{"formula": "triclinic SrBi2HfS5O", "sg": "P1, triclinic", "xc": "r²SCAN", "unit cell volume [Å³]": 255.2, "number of atoms in the cell": 10}
{"formula": "tetragonal Ti2MoPt", "sg": "P4/mmm, tetragonal", "xc": "revTPSS", "unit cell volume (4 atoms) [Å³]": 61.54, "volume per atom [Å³]": 15.38}
{"formula": "diaspore (HAlO2)", "sg": "Pnma", "xc": "GGA-PBE", "unit cell volume [Å³]": 121.5, "number of atoms in the cell": 16}
{"formula": "GeWO4", "sg": "P-421m", "xc": "r2SCANh", "unit cell volume [Å³]": 244.6, "number of formula units Z": 4}